Simulation summary

r2SCAN gives CaPb in Cmcm a density of 6.46 g/cm³, an energy above competing phases of -46 meV/atom, a cohesive energy of 3.11 eV/atom and a states at Fermi level of 0.38 per eV per atom. Experiment gives UCoGa5 (P4/mmm) a density of 8.88 g/cm³ (HoGa5Co type, single crystal, X-ray density, X-ray diffraction). r2SCAN predicts that tetragonal UCoGa5 in P4/mmm, no. 123 has a density of 8.93 g/cm³, an energy above competing phases of -30 meV/atom, a cohesive energy of 3.86 eV/atom and a states at Fermi level of 0.46 per eV per atom. PBE predicts that triclinic K3V5Se10 in P1, no. 1 has a density of 4.23 g/cm³ and a cohesive energy of 3.97 eV/atom. r²SCAN+rVV10 gives BaHgPb in P63/mmc a density of 8.75 g/cm³, an energy above competing phases of 19 meV/atom, a cohesive energy of 2.66 eV/atom and a states at Fermi level of 0.09 per eV per atom. Experimentally, Pb3(PO4)2 (C2/c) has a density of 7.45 g/cm³. r²SCAN+rVV10 gives monoclinic Pb3(PO4)2 in C2/c, no. 15 a density of 7.56 g/cm³, an energy above competing phases of -21 meV/atom and a cohesive energy of 5.13 eV/atom. r²SCAN+rVV10 predicts that orthorhombic Cs2SnAs2 in Ibam, no. 72 has a density of 4.52 g/cm³, an energy above competing phases of -48 meV/atom and a cohesive energy of 2.83 eV/atom. r2SCAN predicts that trigonal TlMoO4 in P-3m1, no. 164 (spin-restricted) has a density of 5.28 g/cm³ and a cohesive energy of 4.87 eV/atom. When RhBe2 (phase not stated) is measured, the density is 6.775 g/cm³ (X-ray density). r2SCAN predicts that RhBe2 in I4/mmm has a density of 6.79 g/cm³, an energy above competing phases of 53 meV/atom, a cohesive energy of 4.88 eV/atom and a states at Fermi level of 0.19 per eV per atom. r2SCAN gives ZrTi2O in Cmmm a density of 5.69 g/cm³, a cohesive energy of 6.03 eV/atom and a states at Fermi level of 0.572 per eV per atom. r2SCAN gives orthorhombic TiIrSi in Pnma, no. 62 a density of 10.27 g/cm³, an energy above competing phases of -134 meV/atom, a cohesive energy of 6.56 eV/atom and a states at Fermi level of 0.75 per eV per atom. In experiments on Nb2O5 (phase not stated), the density is 4.47 g/cm³ (given as specific gravity) and the cohesive energy is 6.79 eV per atom. r2SCAN gives Nb2O5 in Cmm2 (no spin) a density of 4.50 g/cm³ and a cohesive energy of 6.74 eV/atom. r2SCAN predicts that Mn4Ni3Cu3Si2 in P-6m2 has a density of 7.21 g/cm³, an energy above competing phases of 13 meV/atom, a cohesive energy of 4.31 eV/atom and a states at Fermi level of 0.54 per eV per atom. r2SCAN gives monoclinic LiMn2Ni2P12 in P21/m, no. 11 a density of 4.21 g/cm³, a cohesive energy of 3.79 eV/atom and a states at Fermi level of 0.118 per eV per atom. r2SCAN gives YPtZn2 in Pmmn a density of 9.31 g/cm³, an energy above competing phases of 32 meV/atom, a cohesive energy of 3.97 eV/atom and a states at Fermi level of 0.51 per eV per atom. r2SCAN predicts that tetragonal Na3NiH5 in P4/nmm, no. 129 has a density of 2.25 g/cm³ and a cohesive energy of 2.41 eV/atom. r2SCAN gives rhombohedral EuCO3 in R3m, no. 160 a density of 5.56 g/cm³, an energy above competing phases of 28 meV/atom and a cohesive energy of 6.03 eV/atom. r2SCAN predicts that tetragonal Ti2BeGe2 in P4/mbm, no. 127 has a density of 5.61 g/cm³, an energy above competing phases of 195 meV/atom, a cohesive energy of 4.54 eV/atom and a states at Fermi level of 0.56 per eV per atom. r2SCAN predicts that Li2ReO3 in C2/m has a density of 7.98 g/cm³, an energy above competing phases of 15 meV/atom and a states at Fermi level of 0.17 per eV per atom. r2SCAN predicts that hexagonal LuGeF7 in P63/m, no. 176 has a density of 5.31 g/cm³, an energy above competing phases of 29 meV/atom and a cohesive energy of 4.97 eV/atom. r²SCAN+U+rVV10 gives monoclinic Tl3MoCl5 in Pc, no. 7 a density of 5.74 g/cm³ and an energy above competing phases of 62 meV/atom. In experiments on (NS2)(AsF6) (C2/m), the density is 2.66 g/cm³ (monoclinic, single crystal, 293 K, X-ray density, X-ray diffraction). r²SCAN+D4 predicts that monoclinic (NS2)(AsF6) in C2/m, no. 12 has a density of 2.86 g/cm³ and an energy above competing phases of 65 meV/atom. r²SCAN+rVV10 predicts that CsYbBr3 in Pnma has a density of 5.06 g/cm³, an energy above competing phases of -33 meV/atom and a cohesive energy of 3.67 eV/atom. Experiment gives Sc2O3 (body-centred cubic, Ia-3) a density of 3.864 g/cm³. r²SCAN+U gives Sc2O3 in Immm (no spin) a density of 3.65 g/cm³. r²SCAN+D3 predicts that monoclinic (Cl2O2)(BrCl)2 in C2, no. 5 has a density of 2.48 g/cm³.